[r2SCAN+U] La2CrVO6 (C2/m, No. 12) (remark: the magnetic order is undecided): net moment = 0.10 μB/atom
[r2SCAN] Ca3Y2Sc3Al4 (P4/mmm): net moment = 0.06 μB/atom
[r2SCAN] Sc2CuAl3 (Cmcm): net moment = 0.00 μB/atom
[HSE06+D3] Hg2CdCl4 (C2/m, No. 12): net moment = 0.00 μB/atom